First-principles data

DFT-r2SCAN run on TiGa2Sn2 (C2/m) finished: conventional cell volume (80 atoms) = 1663 Å³, volume per atom = 20.79 Å³
DFT-r2SCAN run on fresnoite-type barium titanium germanate (P4bm) finished: unit cell volume (Z = 2) = 411.8 Å³
vdW-DF3-opt2 run on α-VIr (Cmmm) finished: unit-cell volume = 108.6 Å³, number of formula units Z = 4
OFR2 run on cubic double perovskite Ba2LuBiO6 finished: volume of the unit cell (Z = 4) = 615.9 Å³, volume per atom = 15.40 Å³
DFT (LDA) run on PtAl (P4/nmm) finished: volume of the unit cell (Z = 2) = 57.34 Å³, volume per atom = 14.34 Å³
DFT-r2SCAN run on ZnAlAsSe (R3m) finished: conventional cell volume (hexagonal axes, Z = 3) = 273.1 Å³
PET-OMat-S (machine-learned potential) run on SiC3 (Imm2) finished: unit cell volume = 130.5 Å³, number of formula units Z = 4
DFT-r2SCAN run on CrPd15Cu4 (P4/mmm) finished: volume of the conventional unit cell = 285.0 Å³, number of formula units Z = 1
PBE+D3(BJ) run on Ti2ZrS6 (P-3m1) finished: unit-cell volume = 173.5 Å³, number of atoms in the cell = 9
DFT-r2SCAN run on Mn4FeSb4 (P-6m2) finished: unit cell volume (9 atoms) = 179.0 Å³
rVV10 run on SnWS2Se2 (C2/m) finished: unit cell volume = 287.5 Å³, number of atoms in the cell = 12, volume per atom = 23.96 Å³
DFT-r2SCAN run on LuTc2SiC (Cmcm) finished: cell volume V = 275.8 Å³, number of formula units Z = 4
DFT-PBE run on perovskite cesium calcium chloride finished: conventional cell volume = 162.9 Å³, number of formula units Z = 1, volume per atom = 32.58 Å³
DFT-r2SCAN run on Y2ZnRuO6 (P21/c) finished: volume of the unit cell (Z = 4) = 520.4 Å³
DFT-PBEsol run on Zn3SSe2 (P-3m1) finished: unit cell volume (Z = 1) = 104.9 Å³, volume per atom = 17.48 Å³
DFT-r2SCAN run on Cs2LiGaAs2 (Pmm2) finished: unit cell volume (6 atoms) = 190.8 Å³
PET-OMat-S (machine-learned potential) run on CdTi2SnO6 (R3) finished: volume of the conventional unit cell (hexagonal axes) = 390.3 Å³, number of atoms in the cell = 30, volume per atom = 13.01 Å³
DFT-r2SCAN run on NaFeS3 (R-3) finished: unit cell volume (hexagonal axes) = 573.0 Å³, number of atoms in the cell = 30, volume per atom = 19.10 Å³
DFT-r2SCAN run on Fe3CoN (Pm-3m) finished: cell volume (Z = 1) = 53.60 Å³
DFT-r2SCAN run on Na2Pd4As2Cl (R-3m) finished: unit-cell volume (hexagonal axes, Z = 3) = 533.8 Å³, volume per atom = 19.77 Å³
DFT-r2SCAN run on CoNi3 (Imm2) finished: unit-cell volume (8 atoms) = 84.53 Å³
DFT-PBE run on NbW2Ni3B3 (Amm2) finished: unit cell volume (Z = 2) = 192.4 Å³
HSE12s run on barium cuprate (Cmmm) finished: cell volume V = 241.4 Å³, number of formula units Z = 4
vdW-DF3-opt2 run on delafossite silver indium oxide (R-3m) finished: unit-cell volume (hexagonal axes, 12 atoms) = 178.7 Å³
HISS run on HfZr2Pt4Ge4 (Immm) finished: volume of the conventional unit cell = 370.9 Å³, number of formula units Z = 2, volume per atom = 16.86 Å³
DFT-PBEsol run on Nb2CoNiSi2 (R-3m) finished: unit cell volume (hexagonal axes, 18 atoms) = 270.3 Å³, volume per atom = 15.01 Å³
r2SCAN+rVV10 run on pyrochlore yttrium dititanate finished: cell volume V = 1022 Å³, number of atoms in the cell = 88
SG4 run on Ta2RhNiCu2Al2 (P-4m2) finished: cell volume V (Z = 1) = 110.7 Å³
DFT-HSE06 run on LiNbO3-type zinc metastannate finished: unit-cell volume (hexagonal axes) = 338.2 Å³, number of atoms in the cell = 30
revTPSS run on rock-salt yttrium nitride finished: conventional cell volume = 117.4 Å³, number of formula units Z = 4
DFT-PBEsol run on NaScN2I2 (P4/mbm) finished: conventional cell volume = 340.1 Å³, number of formula units Z = 2
DFT-PBEsol run on Pt2Cu3 (R-3m) finished: unit cell volume (hexagonal axes, Z = 3) = 195.9 Å³